Simulation summary

* MnO8P2Sr (C2/m): r²SCAN+U bulk modulus B 83 GPa
* CaMg2Hg3O6 (C2/m): GGA-PBEsol bulk modulus B 92 GPa
* Ir3Se8 (R-3): r²SCAN bulk modulus B 96 GPa
* Ba2MnO6Te (Fm-3m): PET-OMat-S (machine-learned potential) bulk modulus B 113 GPa